Simulation summary

Calculations on Al<sub>3</sub>PO<sub>7</sub> (R3m, No. 160) with evGW@r²SCAN yield a calculated smallest valence-to-conduction band gap at the same k-point of 9.310 eV.
Calculations on Cmcm MgTi2O5(001) on Ima2 Ca2Al2O5(010) with r²SCAN+rVV10 with HSE06 band edges yield a VBO (film − the substrate) of -0.92 eV and a CBO (film − the substrate) of -1.76 eV.
With DFT-r2SCAN, we obtain for HfZr3Cu2 (P4mm) a Fermi-level density of states g(E<sub>F</sub>) in the presence of SOC of 0.48 per eV per atom and an atomization energy per atom with SOC of 5.23 eV per atom.
Calculations on YbIn2 (P63/mmc) with DFT-r2SCAN yield a resistivity–mean free path product along the worst axis of 68.0 ×10⁻¹⁶ Ω m².
With DFT-r2SCAN, we obtain for Ca<sub>2</sub>Rh<sub>4</sub>GaAs<sub>3</sub> (P-4m2, No. 115) a bare intraband plasma frequency ħω_p of 3.59 eV, a minimum unscreened ħω_p over polarizations of 2.84 eV, an energy of the lowest-lying plasmon of 15.68 eV, a Q<sub>LSP</sub> (−ε′/ε″) at 633 nm of 0.38, a solar energy absorption of an opaque layer of 41 % and a T<sub>vis</sub> of a 10 nm film of 34 %.
Calculations on Mg<sub>2</sub>CrO<sub>4</sub> (C2/c, No. 15) with DFT-HSE06 yield a calculated minimum direct band gap of 2.52 eV.
Calculations on P4<sub>2</sub>/mnm TiO<sub>2</sub> (100) on Aea2 Si<sub>2</sub>CN<sub>4</sub> (100) with r²SCAN+rVV10 yield an ideal work of separation (W<sub>sep</sub>) of 1.58 J m⁻², a shortest film–substrate distance of 1.66 angstrom and an interface dipole potential step ΔV of -0.284 eV.
Calculations on K<sub>6</sub>CdBr<sub>8</sub> (Fm-3m, No. 225) with DFT-HSE06 yield a calculated minimum direct band gap of 4.68 eV and a calculated band gap with SOC of 4.60 eV.
With DFT-r2SCAN, we obtain for Ti<sub>6</sub>ZnSe<sub>2</sub> (P-62m, No. 189) a minimum titanium–zinc bond distance d<sub>min</sub> of 2.48 angstrom and a minimum titanium–selenium bond distance d<sub>min</sub> of 2.60 angstrom.
Calculations on Mg3N2 (R-3c) with PET-OMat-S (machine-learned potential) yield a direction-averaged lattice contribution to the thermal conductivity at room temperature of 11.54 W/m·K, an in-plane (⊥ c) lattice thermal conductivity at room temperature of 11.13 W/m·K, a c-axis lattice thermal conductivity at room temperature of 12.37 W/m·K and a mean phonon thermal conductivity κ<sub>ph</sub> at room temperature, excluding phonon-isotope scattering of 11.93 W/m·K.
Calculations on ordered AgAl<sub>0.5</sub>In<sub>0.5</sub>O<sub>2</sub> (P2/m, No. 10) with SevenNet-0 (machine-learned potential) yield a wavenumber of the lowest-lying optical phonon at the Brillouin zone centre (negative if imaginary) of 65.41 cm-1.
Calculations on Zn2Ga8Sn (Cmmm) with DFT-r2SCAN yield a CIELAB lightness of 90, an a* coordinate in CIELAB color space of 0.00, a yellowness (b*) of 2 and a CIELAB chroma of 2.
With r²SCAN + SOC, we obtain for Ba3TeO6 (Fm-3m) a VB split-off energy of 0.018 eV, a spin-splitting energy ΔE (VB) of 0.00 meV, a VB spin-splitting coefficient α of 0.00 eV Å, a conduction band spin-splitting energy of 0.00 meV and a conduction-band spin-splitting coefficient α of 0.00 eV Å.
With r²SCAN+D3(BJ)-ATM, we obtain for a neutral F vacancy defect (VF) in copper(III) fluoride (P6<sub>3</sub>22, No. 182) (24-site supercell) a largest atomic spin magnetic moment of 1.153 μ_B.
With DFT-PBEsol, we obtain for IrPdCuGa (F-43m) (+2% biaxial strain in the (001) plane, other dimensions held) (remark: without LO-TO splitting) a maximum zone-center phonon frequency (no LO-TO splitting) of 199 cm-1.
Calculations on Ni<sub>2</sub>PtB (Cmcm, No. 63) with DFT-r2SCAN yield an elastic shear modulus of 67.0 GPa, a Young modulus of 184 GPa, a Poisson's ratio (μ) of 0.37, a ρ<sub>calc</sub> of 12.9 g/cm3, a modulus of hydrostatic compression of 243 GPa and a universal anisotropy index A^U of 1.1.